formula; symmetry; case; theory; remark; result
Mg4ZrN4; P-1; Mg on Zr's site; r2SCAN with HSE06 band edges; -; "transition level above valence band (-1/-2) 1.40 eV; transition level below conduction band (-1/-2) 1.01 eV"
WV2O8; #8; F_O center, site 2a at 0.0 0 0.62, in the growth that favours it most; r2SCAN with HSE06 band edges; further charges may be stable; formation energy with Fermi level in mid gap -0.88 eV
MgSb2Se4; #36; -; r2SCAN+rVV10; -; net moment 0.00 μB per atom
SnAgSb; #216; -; r2SCAN+D3(BJ); -; energy of formation 0.13 eV per atom